Simulation summary

Calculations on amorphous Si20In12Te68 with r2SCAN with HSE06's shift (remark: a learned potential made the glass) yield a refractive index (1550 nm) of 3.287.
With r2SCAN with HSE06's shift, we obtain for non-crystalline In18Se82 (at.%) (remark: a learned potential made the glass) a refractive index (1550 nm) of 2.826.